Simulation summary

According to hybrid DFT (HSE06), spinel Rh2CoO4 has a total magnetic moment of 0.00 μB/formula unit.